cubic Co2MnSi (110) on a monoclinic Ba2ZnO3 (001) substrate by r2SCAN+rVV10 (remark: this method failed a lab check: work of separation) => ideal work of separation 1.03 J m-2
SrPbGeS4 in P2_1/m by HSE => theoretical Eg 2.63 eV
two-layer YPS4 slab by r2SCAN+rVV10 (remark: this method failed a lab check: work of separation) => W_sep 0.219 J m-2
(010) TlNbO4 surface in C2/c by r²SCAN => surface formation energy 0.35 J m-2
CeHO in R-3m by r²SCAN => energy offset ΔE to the next same-spin valence band 0.02 eV
Sc3RuAl3Sn2 in P-62m by r²SCAN => density of states at the Fermi energy including spin-orbit interaction 0.28 per eV per atom
Ruddlesden-Popper Sr2HfO4 in I4/mmm, Li(Sr), growth conditions giving the lowest defect formation energy by r2SCAN with HSE06 band edges (remark: The perfect crystal gains by a distortion that a defect or a carrier set off in another calculation, so it is probably unstable at 0 K, and these numbers are for the undistorted form) => formation energy (EF = Eg/2) 0.29 eV
Mo3NbSe8 in P-6m2 by MS-PBEl => DOS within ~0.4 eV of EF 0.229 states/eV per atom
ordered Zr0.5Ti0.5CoCuIn in P-4m2, +0.8% equibiaxial strain in (110) by HSE12s+SOC => atomic volume 15.8 A^3/atom
Sr2SnBiN in P4/mmm by r2SCAN+rVV10 => absorptive part of the interband relative permittivity at 3 eV 6.9, absorptive part of the interband relative permittivity at 5 eV 6.1
FeAl2I8 in C2/m by r2SCAN+U+rVV10 => principal EFG component Vzz at the Fe site 20.6 ×10²¹ V/m², iron electric field gradient (EFG) asymmetry parameter 0.22, principal EFG component Vzz at the Al site -1.05 ×10²¹ V/m², aluminum electric field gradient (EFG) asymmetry parameter 0.49, Al quadrupolar coupling constant CQ (absolute value) 3.72 MHz, highest pure quadrupole resonance frequency of aluminum 1.07 MHz
Y4In in C2/m by r²SCAN => total magnetic moment per atom 0.22 μB/atom